First-principles data

Q: What does rVV10 give for C₁₀Br₈ [P2₁/c]?
A: The CBM effective mass is 1.23 m0.

Q: What does DFT (LDA) give for a two-dimensional structure of LiH₂N [C2/c] (layer count 2)?
A: The CBM effective mass is 0.58 m0.

Q: What does r2SCAN+rVV10 give for C₂H₁₀Cl₂N₂ [P2₁/c]?
A: The CBM effective mass is 0.77 m0.

Task: estimate the DFT (r2SCAN) result for tetragonal calcium titanium oxide perovskite (uniaxial strain ε = +0.8% along [100]) (remark: doubtful).
Answer: CBM effective mass 0.87 m0

Q: What does DFT (r2SCAN) give for SrYAgS₃ [P2₁/m]?
A: The CBM effective mass is 0.51 m0.

Q: What does r2SCAN+rVV10 give for C15H17N3OS [P-1]?
A: The CBM effective mass is 5.60 m0.

Q: What does DFT-PBEsol give for HgSc₄As₄Se [R3m] (remark: doubtful)?
A: The CBM effective mass is 2.33 m0.

Task: estimate the rev-vdW-DF2 result for In₄Ga₂Te₃Se₃ [P3m1] (at 4 gigapascals) (remark: doubtful: the gap is so narrow that the bands may be inverted).
Answer: CBM effective mass 0.23 m0

Q: What does r2SCAN+U give for FrUBr₆ [R3̄m]?
A: The CBM effective mass is 5.00 m0.

Q: What does DFT (r2SCAN) give for TlPbIBr₂ [Cmc2₁]?
A: The CBM effective mass is 0.43 m0.

Q: What does r2SCAN+U give for Li₂MnCrF₆ [P1]?
A: The CBM effective mass is 13.00 m0.

Q: What does DFT-PBEsol give for In2AsPSe6Te2 [P1]?
A: The CBM effective mass is 0.84 m0.

Q: What does r2SCAN+rVV10 give for CsNdTe2 [R-3m]?
A: The CBM effective mass is 0.47 m0.

Q: What does r2SCAN+rVV10 give for Ba₂CaTe₃ [P3̄m1]?
A: The CBM effective mass is 0.38 m0.

Task: estimate the DFT (r2SCAN) result for KH₃F₄ [R3̄c].
Answer: CBM effective mass 0.59 m0

Q: What does DFT (r2SCAN) give for NaGaWO₅ [C2/c]?
A: The CBM effective mass is 1.10 m0.

Q: What does HSE06+D3(BJ) give for MgTl₂S₄ [R3̄m]?
A: The CBM effective mass is 0.14 m0.

Task: estimate the DFT-PBEsol result for Zn₂P₂O₇ (zinc diphosphate) [P2₁/c].
Answer: CBM effective mass 0.42 m0

Task: estimate the r2SCAN+rVV10 result for TlInCl₄ [I4₁/amd].
Answer: CBM effective mass 0.94 m0

Q: What does r2SCAN+rVV10 give for C3H13CaO11P [P21]?
A: The CBM effective mass is 2.00 m0.

Q: What does DFT (LDA) give for CaHgBr₂ [R3̄m] (remark: doubtful: it relaxed to a cell whose proportions differ from the given one's by over 8%)?
A: The CBM effective mass is 0.51 m0.

Task: estimate the HLE17 result for Cs₄H₄S₂TeSe [Cm] (remark: doubtful).
Answer: CBM effective mass 0.95 m0

Task: estimate the r2SCAN+U result for ZnMn(SeO₄)₂ [I4̄m2].
Answer: CBM effective mass 0.38 m0

Q: What does r2SCAN+rVV10 give for C₁₃H₁₁N₃OS [P1̄]?
A: The CBM effective mass is 8.60 m0.